r²SCAN run on SrAuZn2Si (Imm2) finished: energy above the convex hull = 63 meV per atom, cohesive energy of the solid = 3.00 eV atom⁻¹, DOS(EF) = 0.32 per eV per atom, unrenormalised electronic heat capacity coefficient = 3.75 mJ/(mol K²), D_calc = 7.42 g cm⁻³, formation energy E_f calculated with spin–orbit coupling (SOC) = -0.445 eV atom⁻¹
r²SCAN run on Y4Ni6Al23 (C2/m) finished: energy above the convex hull = 4 meV per atom, cohesive energy of the solid = 4.39 eV atom⁻¹, DOS(EF) = 0.25 per eV per atom, unrenormalised electronic heat capacity coefficient = 19.5 mJ/(mol K²), D_calc = 4.12 g cm⁻³
r2SCAN+rVV10 run on ordered MoTe₁.₅Se₀.₅ (No. 6) finished: energy above the convex hull = 28 meV per atom, cohesive energy of the solid = 4.09 eV atom⁻¹, DOS(EF) = 0.21 per eV per atom, unrenormalised electronic heat capacity coefficient = 1.47 mJ/(mol K²), D_calc = 7.18 g cm⁻³, formation energy E_f calculated with spin–orbit coupling (SOC) = -0.387 eV atom⁻¹
r²SCAN run on BaRu₄B₄ (No. 86) finished: energy above the convex hull = 74 meV per atom, cohesive energy of the solid = 6.06 eV atom⁻¹, DOS(EF) = 0.73 per eV per atom, unrenormalised electronic heat capacity coefficient = 15.48 mJ/(mol K²), D_calc = 8.25 g cm⁻³
r²SCAN run on FeNiCu2 (Pmm2) finished: energy above the convex hull = 93 meV per atom, cohesive energy of the solid = 4.24 eV atom⁻¹, DOS(EF) = 0.54 per eV per atom, unrenormalised electronic heat capacity coefficient = 5.12 mJ/(mol K²), D_calc = 8.83 g cm⁻³
r²SCAN run on Pt₂TiGa (No. 139) finished: energy above the convex hull = 37 meV per atom, cohesive energy of the solid = 5.58 eV atom⁻¹, DOS(EF) = 0.36 per eV per atom, unrenormalised electronic heat capacity coefficient = 3.40 mJ/(mol K²), D_calc = 14.07 g cm⁻³, formation energy E_f calculated with spin–orbit coupling (SOC) = -0.839 eV atom⁻¹
r²SCAN run on GeV4Se8 (I-4m2) finished: energy above the convex hull = 0.0 meV per atom, cohesive energy of the solid = 4.14 eV atom⁻¹, DOS(EF) = 0.39 per eV per atom, unrenormalised electronic heat capacity coefficient = 12.1 mJ/(mol K²), D_calc = 5.38 g cm⁻³ [observed: GeV4Se8 (cubic, F-43m): density = 5.787 g/cm³ (calculated from X-ray cell)]
r²SCAN run on Sc₃S₄ (No. 139) finished: energy above the convex hull = 49 meV per atom, cohesive energy of the solid = 5.58 eV atom⁻¹, DOS(EF) = 0.26 per eV per atom, unrenormalised electronic heat capacity coefficient = 4.34 mJ/(mol K²), D_calc = 3.17 g cm⁻³
r²SCAN run on Sc₂Ni₆Si (No. 12) finished: energy above the convex hull = 37 meV per atom, cohesive energy of the solid = 5.04 eV atom⁻¹, DOS(EF) = 0.48 per eV per atom, unrenormalised electronic heat capacity coefficient = 10.26 mJ/(mol K²), D_calc = 6.75 g cm⁻³
r²SCAN run on Ba₂Pt₄AuSn₃ (No. 115) finished: energy above the convex hull = 41 meV per atom, cohesive energy of the solid = 4.77 eV atom⁻¹, DOS(EF) = 0.49 per eV per atom, unrenormalised electronic heat capacity coefficient = 11.4 mJ/(mol K²), D_calc = 11.14 g cm⁻³, formation energy E_f calculated with spin–orbit coupling (SOC) = -0.733 eV atom⁻¹
r2SCAN+U run on Ni₃Pa(BO₃)₄ (No. 5) finished: energy above the convex hull = 86 meV per atom, DOS(EF) = 0.10 per eV per atom, unrenormalised electronic heat capacity coefficient = 4.8 mJ/(mol K²), D_calc = 5.39 g cm⁻³, formation energy E_f calculated with spin–orbit coupling (SOC) = -2.324 eV atom⁻¹
r²SCAN run on Ca₂Mg₃Cu (No. 194) finished: energy above the convex hull = 56 meV per atom, cohesive energy of the solid = 2.27 eV atom⁻¹, DOS(EF) = 0.65 per eV per atom, unrenormalised electronic heat capacity coefficient = 9.18 mJ/(mol K²), D_calc = 2.40 g cm⁻³